First-principles data

At the DFT (r2SCAN) level, CdO4SiZn [No. 10] shows a unit cell volume of 140.1 Å³, a number of formula units Z of 2 and a volume per atom of 10.01 Å³. According to hybrid DFT (HSE06), BBrCd2ClO3Tl [No. 146] has a cell volume (hexagonal axes) of 706.3 Å³, a number of formula units Z of 3 and a volume per atom of 26.16 Å³. According to DFT (PBEsol), Cd2SnMg2Se5 [I4mm] has a conventional cell volume of 449.6 Å³ and a number of atoms in the cell of 20. According to PET-OMAD-S (machine-learned potential), CsCl-type RhIn [Pm-3m] has a unit cell volume of 32.41 Å³ and a number of formula units Z of 1. According to DFT (PBEsol), LaScO3 [R-3c] has a unit cell volume (hexagonal axes) of 392.2 Å³ and a number of atoms in the cell of 30. At the r²SCANh level, HLuO2 [No. 11] shows a unit-cell volume of 82.56 Å³, a number of formula units Z of 2 and a volume per atom of 10.32 Å³. According to r²SCAN+U, AlF5Fe [No. 71] has a unit-cell volume of 165.3 Å³ and a number of formula units Z of 2. At the MACE-MPA-0 (machine-learned potential) level, TaNb3CO3 [R3m] shows a cell volume V (hexagonal axes) of 268.5 Å³ and a number of formula units Z of 3. At the PET-OMat-S (machine-learned potential) level, CMgTi2 [No. 160] shows a volume of the unit cell (hexagonal axes) of 185.9 Å³ and a number of atoms in the cell of 12. According to r²SCAN+rVV10, Hf2GaSb3 [P-4m2] has a cell volume V of 131.0 Å³ and a number of formula units Z of 1. According to r²SCAN+rVV10, PbSSeSn [No. 160] has a cell volume V (hexagonal axes) of 636.5 Å³ and a number of formula units Z of 6. At the r²SCAN+D3(BJ) level, S2Se2TaW [No. 156] shows a cell volume V of 239.7 Å³, a number of atoms in the cell of 12 and a volume per atom of 19.98 Å³. At the r²SCAN+rVV10 level, BiFMnO2 [No. 9] shows a unit cell volume (20 atoms) of 279.2 Å³ and a volume per atom of 13.96 Å³. At the r²SCAN+rVV10 level, BrLa3O2RuSbSi [No. 129] shows a cell volume V of 387.4 Å³ and a number of formula units Z of 2. At the hybrid DFT (HSE06) level, CoCs3F5 [No. 140] shows a volume of the unit cell of 838.1 Å³ and a number of atoms in the cell of 36. According to DFT (r2SCAN), AlBS4Zn [No. 82] has a volume of the unit cell of 262.2 Å³ and a number of atoms in the cell of 14. At the PET-OMat-S (machine-learned potential) level, orthorhombic Al6Mn shows a volume of the conventional unit cell (Z = 4) of 428.2 Å³. At the DFT (r2SCAN) level, Ba2BiTaO6 [R-3] shows a cell volume V (hexagonal axes) of 474.0 Å³, a number of atoms in the cell of 30 and a volume per atom of 15.80 Å³. At the non-SCC DFTB (tight binding) level, BN [No. 216] shows a cell volume (8 atoms) of 50.76 Å³ and a volume per atom of 6.346 Å³. At the PET-OMat-S (machine-learned potential) level, AlHf2N3 [No. 71] shows a volume of the conventional unit cell of 129.3 Å³ and a number of atoms in the cell of 12. According to DFT (PBEsol), Ca2Mg4PBi3 [P3m1] has a cell volume V of 272.6 Å³ and a number of atoms in the cell of 10. At the DFT (r2SCAN) level, Al2CuFeRh4 [No. 123] shows a unit cell volume of 104.9 Å³, a number of formula units Z of 1 and a volume per atom of 13.11 Å³. At the r²SCAN+D4 level, CsCl-type HgLa [No. 221] shows a cell volume of 58.70 Å³ and a number of atoms in the cell of 2. At the DFT (r2SCAN) level, AuInSn2 [R3m] shows a volume of the conventional unit cell (hexagonal axes) of 319.5 Å³ and a number of formula units Z of 3. At the r²SCAN+rVV10 level, Sr2MgWO6 [Fm-3m] shows a cell volume of 490.4 Å³ and a number of formula units Z of 4. According to MACE-MPA-0 (machine-learned potential), Co2Ni3Ru3Ge2Si6 [P1] has a volume of the unit cell of 196.4 Å³ and a number of atoms in the cell of 16. According to DFT (r2SCAN), CFeMo [No. 43] has a volume of the unit cell of 546.7 Å³, a number of formula units Z of 16 and a volume per atom of 11.39 Å³. At the DFT (r2SCAN) level, Ta3W2Mo3 [Pmmm] shows a conventional cell volume (Z = 1) of 132.1 Å³. According to DFT (r2SCAN), AgAs2CuIn4Te4 [No. 21] has a unit cell volume (Z = 2) of 740.6 Å³. At the revPBE+D3(BJ) level, CdCl2 [No. 137] shows a unit-cell volume of 150.5 Å³ and a number of formula units Z of 2. At the DFT (LDA) level, zinc-blende GaSb [F-43m] shows a volume of the unit cell of 221.0 Å³, a number of formula units Z of 4 and a volume per atom of 27.62 Å³. According to MACE-MPA-0 (machine-learned potential), A-type Lu2O3 has a volume of the conventional unit cell (Z = 1) of 63.48 Å³.